matlockite-type SrClF (space group P4/nmm) by DFT-r2SCAN => constant-volume dP/dT at 300 K calculated with the r2SCAN functional 3.35 MPa/K